DFT results

Within r²SCAN, actinium hafnium iridium oxide (AcHfIrO₆) in P312 is found to have a mean Bader effective charge QB of Ac of 2.41 e, a mean Bader effective charge QB of Hf of 2.69 e, a mean Bader effective charge QB of Ir of 2.05 e and a mean Bader effective charge QB of O of -1.19 e.
Within r²SCAN, Hf2FeRu in P4/mmm is found to have a mean Bader effective charge QB of Hf of 1.43 e, a mean Bader effective charge QB of Fe of -1.23 e and a mean Bader effective charge QB of Ru of -1.62 e.
Within r²SCAN, Gd2CoGa8 in P4/mmm is found to have a mean Bader effective charge QB of Gd of 1.30 e, a mean Bader effective charge QB of Co of -0.56 e and a mean Bader effective charge QB of Ga of -0.26 e.
Within r²SCAN, intermetallic Ag₂Zn in C2/c is found to have a mean Bader effective charge QB of Ag of -0.15 e and a mean Bader effective charge QB of Zn of 0.29 e.
ZrPdZn2 in Cmcm was studied in r²SCAN, where its mean Bader effective charge QB of Zr equals 1.56 e, its mean Bader effective charge QB of Pd equals -1.20 e and its mean Bader effective charge QB of Zn equals -0.18 e.
zinc zirconium selenide (ZnZr₂Se₄) in Fd3̄m was studied in r²SCAN, where its mean Bader effective charge QB of Zn equals 0.82 e, its mean Bader effective charge QB of Zr equals 1.86 e and its mean Bader effective charge QB of Se equals -1.13 e.
silicon pyrophosphate in P1̄ was studied in r²SCAN, where its mean Bader effective charge QB of Si equals 3.39 e, its mean Bader effective charge QB of P equals 3.92 e and its mean Bader effective charge QB of O equals -1.60 e.
ordered Sr₀.₇₅Ca₀.₂₅O in Cmmm was studied in r²SCAN, where its mean Bader effective charge QB of Sr equals 1.52 e, its mean Bader effective charge QB of Ca equals 1.55 e and its mean Bader effective charge QB of O equals -1.53 e.
Within r²SCAN, titanium aluminum germanide (Ti₁₂Al₃Ge) in Pmmm is found to have a mean Bader effective charge QB of Ti of 0.53 e, a mean Bader effective charge QB of Al of -1.51 e and a mean Bader effective charge QB of Ge of -1.90 e.
intermetallic SrRhPdBi₂ in P2₁/m was studied in r2SCAN+rVV10, where its mean Bader effective charge QB of Sr equals 1.42 e, its mean Bader effective charge QB of Rh equals -0.81 e, its mean Bader effective charge QB of Pd equals -0.62 e and its mean Bader effective charge QB of Bi equals 0.00 e.
intermetallic Hf₃Fe in Immm was studied in r²SCAN, where its mean Bader effective charge QB of Hf equals 0.58 e and its mean Bader effective charge QB of Fe equals -1.73 e.
NaAgIrF6 in P-31c was studied in r²SCAN, where its mean Bader effective charge QB of Na equals 0.91 e, its mean Bader effective charge QB of Ag equals 0.88 e, its mean Bader effective charge QB of Ir equals 2.12 e and its mean Bader effective charge QB of F equals -0.65 e.
CuAg₂SbTe₄ in I4̄2m was studied in r2SCAN+rVV10, where its mean Bader effective charge QB of Ag equals 0.10 e, its mean Bader effective charge QB of Cu equals 0.22 e, its mean Bader effective charge QB of Sb equals 0.54 e and its mean Bader effective charge QB of Te equals -0.24 e.
C₄H₁₂N₆ in P2₁/c was studied in r2SCAN+rVV10, where its mean Bader effective charge QB of C equals 0.67 e, its mean Bader effective charge QB of H equals 0.17 e and its mean Bader effective charge QB of N equals -0.77 e.
Hf2PS2 in R-3m was studied in r2SCAN+rVV10, where its mean Bader effective charge QB of Hf equals 2.02 e, its mean Bader effective charge QB of P equals -1.82 e and its mean Bader effective charge QB of S equals -1.11 e.
C₆H₁₆I₄N₂Pb in P2₁/c was studied in r2SCAN+rVV10, where its mean Bader effective charge QB of N equals -1.13 e, its mean Bader effective charge QB of H equals 0.22 e, its mean Bader effective charge QB of Pb equals 1.02 e, its mean Bader effective charge QB of C equals 0.04 e and its mean Bader effective charge QB of I equals -0.61 e.